Calculated properties

| compound | symmetry | functional | result |
|---|---|---|---|
| tetragonal ScIr4Zn8 | I4/mmm | r²SCAN | DOS at the Fermi level (SOC included) 0.38 per eV per atom; cohesive energy per atom with spin-orbit coupling (SOC) 3.52 eV/atom |
| monoclinic HfPdAu6 | C2/m | r²SCAN | DOS at the Fermi level (SOC included) 0.43 per eV per atom |
| tetragonal InGaSn5 | P4/mmm | r²SCAN | DOS at the Fermi level (SOC included) 0.49 per eV per atom |
| Y2Pt3AuGa4 | P-4m2 | r²SCAN | DOS at the Fermi level (SOC included) 0.50 per eV per atom |
| tetragonal ZrPd6Pt2 | P42/mnm | r²SCAN | DOS at the Fermi level (SOC included) 0.97 per eV per atom |
| triclinic Mg2In2Bi3 | P-1 | r²SCAN+rVV10 | DOS at the Fermi level (SOC included) 0.30 per eV per atom |
| tetragonal SrSn2Sb | P4/mmm | r²SCAN+rVV10 | DOS at the Fermi level (SOC included) 0.56 per eV per atom |
| YMg14Bi | Amm2 | r²SCAN | DOS at the Fermi level (SOC included) 0.39 per eV per atom |
| hexagonal HfPtGa | P-62m | r²SCAN | DOS at the Fermi level (SOC included) 0.19 per eV per atom |
| tetragonal Ba2Au4InSn3 | P-4m2 | r²SCAN | DOS at the Fermi level (SOC included) 0.44 per eV per atom |
| Sr6Au3Zn | P21/m | r²SCAN | DOS at the Fermi level (SOC included) 0.67 per eV per atom |
| Ca4Rh7Sb6 | Im-3m | r²SCAN | DOS at the Fermi level (SOC included) 0.39 per eV per atom |
| tetragonal CaAu5Zn | I-4m2 | r²SCAN | DOS at the Fermi level (SOC included) 0.30 per eV per atom |
| hexagonal La5Pb3P | P63/mcm | r²SCAN | DOS at the Fermi level (SOC included) 0.19 per eV per atom |
| rhombohedral La3Pt8Bi | R3m | r²SCAN | DOS at the Fermi level (SOC included) 0.47 per eV per atom |
| Am2Se2S | Cmcm | r²SCAN+rVV10 | DOS at the Fermi level (SOC included) 1.21 per eV per atom |
| Zr2CoSn2 | C2/m | r²SCAN | DOS at the Fermi level (SOC included) 0.39 per eV per atom |
| monoclinic K2SrSn4 | C2/c | r²SCAN | DOS at the Fermi level (SOC included) 0.12 per eV per atom |
| monoclinic Ta2W3Mo2 | C2/m | r²SCAN | DOS at the Fermi level (SOC included) 0.43 per eV per atom |
| hexagonal Zr6Sb2P | P-62m | r²SCAN | DOS at the Fermi level (SOC included) 0.89 per eV per atom |
| BiSn4Te3 | I4/mmm | r²SCAN+rVV10 | DOS at the Fermi level (SOC included) 0.47 per eV per atom |
| orthorhombic Ca2PtGe3 | Fmmm | r²SCAN | DOS at the Fermi level (SOC included) 0.34 per eV per atom |
| YV6Sn4Ge2 | P6/mmm | r²SCAN | DOS at the Fermi level (SOC included) 0.46 per eV per atom |
| Ba2Au7Ga12 | P-3 | r²SCAN | DOS at the Fermi level (SOC included) 0.36 per eV per atom |